Simulation summary

At the r2SCAN meta-GGA level, orthorhombic Ca$_3$Sc$_4$O$_8$ in Cmcm, #63 shows an atomic volume of 12.0 A^3/atom.
At the r2SCAN+rVV10 level, a face-centered cubic Au (110)/orthorhombic PbO (100) stack, coincidence cell 2 shows a shortest distance across the interface of 2.81 Å and a dipole-induced potential shift at the interface of 1.31 eV.
According to r2SCAN meta-GGA, orthorhombic La$_2$SiO$_4$Te in Pbcm, #57 has a bulk modulus B$_0$ of 108 GPa.
At the r2SCAN+rVV10 level, Fm-3m Cu(100) on Cmc21 Bi2GeO5(100) (remark: this method failed a lab check: work of separation) shows an interface separation energy of 1.30 J/m2.
According to r2SCAN meta-GGA, RbReF6 in R-3m has a Re local moment of 0.91 μB and a F local moment of 0.06 μB.
According to HSE06 hybrid DFT, rhombohedral K$_3$MnRh$_3$S$_8$ in R$\bar{3}$m, #166 has a theoretical band-gap energy of 1.29 eV.
At the r2SCAN meta-GGA level, monoclinic Ca$_3$SeO$_6$ in P2$_1$/c, #14 shows an elastic tensor component C$_{46}$ of -10.8 GPa.
According to r2SCAN+rVV10, Fm-3m ScSe(100) on P4/mmm MnIr(112) has an interface separation energy of 2.65 J/m2, a shortest distance across the interface of 2.48 Å and a contact potential of -1.36 eV.
At the r2SCAN+rVV10 level, orthorhombic Te$_6$O$_{11}$Cl$_2$ in Cmcm, #63 shows an electric field gradient V$_{zz}$ at Cl of -4.97 ×10²¹ V/m², a η of the EFG at Cl of 0.28, an unsigned quadrupole coupling constant (QCC) of Cl of 9.82 MHz and a max. NQR freq. (Cl) of 4.97 MHz.
At the r2SCAN meta-GGA level, rhombohedral IrPd$_3$As$_8$ in R$\bar{3}$, #148 shows a bulk modulus B$_0$ of 132 GPa.
At the r2SCAN meta-GGA level, tetragonal YTi$_2$Co$_3$ in P4/mmm, #123 shows a mean atoms-in-molecules (AIM) basin volume for Y of 15.1 Å³, a mean atoms-in-molecules (AIM) basin volume for Ti of 10.2 Å³ and a mean atoms-in-molecules (AIM) basin volume for Co of 18.4 Å³.
According to r2SCAN meta-GGA, Rb2Pa(PO4)2 in P-3 has a mean atoms-in-molecules (AIM) basin volume for Rb of 27.1 Å³, a mean atoms-in-molecules (AIM) basin volume for Pa of 18.1 Å³, a mean atoms-in-molecules (AIM) basin volume for P of 2.8 Å³ and a mean atoms-in-molecules (AIM) basin volume for O of 17.9 Å³.
At the r2SCAN+rVV10 level, tetragonal BaAu$_2$Bi$_2$ in I4/mmm, #139 shows a plasma frequency ω$_p$ of 5.57 eV, a root mean square (RMS) electron velocity on the Fermi surface of 8.82 ×10⁵ m/s, a bulk resistivity × electron mean free path of 15.7 ×10⁻¹⁶ Ω m², a minimum plasma frequency of 2.00 eV, a Drude plasma energy (maximum over directions) of 6.68 eV and a best-axis ρλ of 11.4 ×10⁻¹⁶ Ω m².
At the r2SCAN+rVV10 level, 1T-vanadium(IV) selenide shows a logarithmic volume derivative of the magnetic moment of 0.49.
According to r2SCAN meta-GGA, tetragonal CaRhZnGe$_2$ in I$\bar{4}$m2, #119 has an absorption cross section per unit volume of a small sphere in water from 400 to 700 nm of 18 μm²/μm³ and an absorption cross section per unit volume of a small sphere in water from 700 to 1350 nm of 9.2 μm²/μm³.
According to r2SCAN+rVV10 with HSE06 band edges, hexagonal LaBr$_3$ (10$\bar{1}$0) on top of orthorhombic GeSe (100) has a valence band offset of LaBr$_3$ with respect to GeSe of -2.81 eV and a conduction band offset of LaBr$_3$ with respect to GeSe of 0.26 eV.